DFT results

Compound & Space group & Case & Theory & Result \\
\hline
Li₃Ag₅ & P4/mmm, tetragonal & at 3 gigapascals & WC & calculated electronic band gap 0.00 eV \\
ThTeF₂ & Pmmn, orthorhombic & -2.4% [001] uniaxial strain & Hartree-Fock & lowest optical phonon frequency at Γ (imaginary shown as negative) 63.29 cm⁻¹ \\
Ga₃Os & P4₂/mnm, tetragonal & - & r2SCAN & bulk-to-shear modulus ratio 1.74; longitudinal speed of sound 5.09 km s⁻¹; speed of sound (transverse waves) 2.90 km s⁻¹; Debye velocity 3.22 km s⁻¹; Debye characteristic temperature 367 K; κ_min 0.89 W/(m·K) \\
Gd2O2Te & I4/mmm & (101) surface, 11.2 Å film & PBEsol & surface ionization energy 2.75 eV \\
hexagonal RuScSi & - & - & r2SCAN & one-dimensional r.m.s. amplitude of vibration of scandium atoms at 0 K 0.042 Å; one-dimensional r.m.s. amplitude of vibration of ruthenium atoms at 0 K 0.032 Å; one-dimensional r.m.s. amplitude of vibration of silicon atoms at 0 K 0.046 Å \\
PtAsS4 & C2/m & - & r²SCAN+rVV10 & one-dimensional r.m.s. amplitude of vibration of platinum atoms at 0 K 0.029 Å; one-dimensional r.m.s. amplitude of vibration of arsenic atoms at 0 K 0.041 Å; one-dimensional r.m.s. amplitude of vibration of sulfur atoms at 0 K 0.050 Å \\
barium orthosilicate & P2₁/m, monoclinic & - & r2SCAN & m*_DOS (electrons) 0.48 m₀; conduction band effective density of states N_c at 300 K 8.4e+18 cm⁻³; spacing of the two lowest CBs 0.36 eV; effective mass (holes) 9.8 m₀; hole DOS effective mass 16 m₀; effective density of states for holes at T = 300 K 1.7e+21 cm⁻³ \\
PaMg₂Tl₃Se₆ & C2/m, monoclinic & - & r²SCAN+rVV10 & Mg–Se nearest-neighbor distance 2.77 Å; Pa–Se nearest-neighbor distance 2.78 Å; Tl–Se nearest-neighbor distance 3.27 Å \\